CsSb2F11 [P21/c, no. 14] was studied in r2SCAN+rVV10, where its mass density equals 4.35 g/cc, its energy relative to competing phases equals -7 meV per atom and its atomisation energy per atom equals 3.83 eV/atom.

Zr5Ga3 [P63/mcm, no. 193] was studied in r²SCAN, where its transport spin polarisation Pt (negative for minority spin) equals -2 %, its minimum plasma frequency over all directions equals 1.81 eV, its max. eigenvalue of the ωp tensor equals 2.69 eV, its bulk resistivity times mean free path, ρ0λ equals 28.6 10⁻¹⁶ Ω m², its resistivity × electron MFP, best axis equals 20.1 10⁻¹⁶ Ω m² and its resistivity–mean free path product along the least favorable axis equals 36.2 10⁻¹⁶ Ω m².